{"formula": "ZnSnSb2", "sg": "I-42d", "case": "temperature: 300 K", "xc": "r2SCAN+rVV10", "3rd-order/2nd-order force ratio in percent for thermal displacements with classical statistics": 19, "% of heat-carrying phonon scattering from 4ph processes": 16, "tunnelling contribution as a percentage of thermal conductivity": 1}
{"formula": "Ti5Co4Ag", "sg": "P4/mmm", "xc": "r²SCAN", "⟨ε2^inter⟩ (800–2500 nm)": 28}